{"compound": "YNi₃Be₂", "space_group": "P6/mmm", "method": "r2SCAN+rVV10", "total spin moment [μB/formula unit]": 0.00}
{"compound": "La₂BI₂", "space_group": "P3̄m1", "method": "PBE", "net moment [μB/formula unit]": 1.0}
{"compound": "rock-salt TiN", "space_group": "Fm-3m", "method": "rVV10", "magnetic moment per formula unit [μB]": 0.00}
{"compound": "MgFe2P2", "space_group": "I4/mmm", "method": "r2SCAN", "magnetic moment [μB per formula unit]": 0.00}
{"compound": "Cu₂Pa₄O₁₁", "space_group": "C2/c", "method": "r2SCAN", "total magnetic moment [μB/formula unit]": 0.00}
{"compound": "TlBiSeBr2", "space_group": "Pnma", "method": "r2SCAN+rVV10", "net magnetic moment [μB per formula unit]": 0.00}
{"compound": "Sr2FeScAsO3", "space_group": "P4/nmm", "method": "r2SCAN", "net moment per formula unit [μB]": 0.00}
{"compound": "K2Mg3Cl8", "space_group": "R-3m", "method": "r2SCAN+rVV10", "M_tot per f.u. [μ_B]": 0.00}
{"compound": "Ag₄TeS₅", "space_group": "I4/m", "method": "r2SCAN", "net moment [μB/formula unit]": 0.00}
{"compound": "PbBiTe2", "space_group": "R-3m", "method": "r2SCAN+rVV10", "magnetic moment [μB per formula unit]": 0.00}
{"compound": "Mg₅TiGa₂", "space_group": "C222", "method": "PBEsol", "remark": "another spin order may be lower", "net magnetic moment [μB per formula unit]": 0.97}
{"compound": "La2GeSi3", "space_group": "Imm2", "method": "r2SCAN", "total spin moment [μB/formula unit]": 0.00}